When HfO4Pb in No. 113 is calculated with r2SCAN+rVV10, the magnetic moment is 0.00 μB per formula unit.
We ran r2SCAN+rVV10 on Y6C5 in P-3m1 and found that its magnetic moment is 0.00 μB per formula unit.
When Mn2NiPd in No. 123 is calculated with BEEF-vdW (remark: other calculations of this phase find no net moment), the magnetic moment is 8.68 μB per formula unit.
When h-holmium manganite is calculated with r2SCANh (remark: 4f moments left out), the magnetic moment is 1.33 μB per formula unit.
When S4Se2Sn2V in No. 156 is calculated with DFT-PBEsol (remark: another spin order may be lower), the magnetic moment is 1.03 μB per formula unit.
We ran r2SCAN0 on C15 Fe2Y in No. 227 and found that its magnetic moment is 3.88 μB per formula unit.
When Ca2LaPTe2 in No. 164 is calculated with r2SCAN+rVV10, the magnetic moment is 0.00 μB per formula unit.
When Mg3Rh in No. 185 is calculated with DFT-r2SCAN, the magnetic moment is 0.00 μB per formula unit.